Formula & Space group & Functional & Average in-plane plasma frequency (r2SCAN) [eV] \\
\hline
ZrCl & R-3m & r2SCAN & 1.40 \\